Simulation summary

* Sc(OH)2Br (space group P21/m): r²SCAN+rVV10 volume per atom 13.7 A^3/atom
* LiLaAl2B6 (space group I4/mmm): DFT (PBE) enthalpy of formation -0.32 eV per atom
* I5K3 (space group No. 123): r²SCAN+rVV10 density 3.26 g cm⁻³, E_coh per atom 2.48 eV per atom
* ClIOSn2 (space group No. 67): HSE06 hybrid DFT calculated band gap Eg 1.84 eV
* SbSeI (space group Pnma): r2SCAN meta-GGA density 5.35 g cm⁻³, energy relative to competing phases -32 meV atom⁻¹, E_coh per atom 2.47 eV per atom [measured: density = 5.8 g/cm³ (single crystal)]
* CdK2Sn (space group No. 63), temperature: 300, doping: 20: scattering in proportion to the density of states in r²SCAN n-type Seebeck coefficient S (n = 10²⁰ cm⁻³, T = 300 K, scattering rate ∝ DOS) -58 μV K⁻¹, p-type Seebeck coefficient S (10²⁰ cm⁻³, 300 K, DOS-proportional scattering) 61 μV K⁻¹
* ScTe4Th2 (space group No. 12): r²SCAN+rVV10, for the best-conducting or the mean polarisation (remark: above a zero of ε1 at 0.69 eV that is too damped to count) lowest plasmon energy (best-conducting or mean polarization) 15.82 eV
* MgNaO4P (space group No. 62): r²SCAN+rVV10 (remark: without LO-TO splitting) highest optical phonon frequency at Γ 1139 cm⁻¹
* ordered CuIn0.5Al0.5O2 (space group No. 166), Cd(In), 1 in every 4 substituted: AM05 calculated largest Eg near the Fermi energy 1.038 eV, calculated ε(lowest unoccupied) − ε(highest occupied) 0.000 eV
* LuNb2O8Tl3 (space group No. 164): r²SCAN+rVV10 enthalpy of formation -2.42 eV per atom
* H8Rh3 (space group No. 221): DFT (PBEsol) density 7.28 g cm⁻³, N(EF) 0.29 per eV per atom
* Br2Cl5Mn3 (space group No. 2): r²SCAN+rVV10 volume per atom 23.9 A^3/atom